Computed values

AgLi2AsS4 (space group No. 121) | GGA-PBEsol (remark: doubtful) | c-axis lattice thermal conductivity at 300 K: 1.406 W/m·K
CdZn4SeTe4 (space group No. 160) | GGA-PBEsol (remark: doubtful) | c-axis lattice thermal conductivity at 300 K: 3.377 W/m·K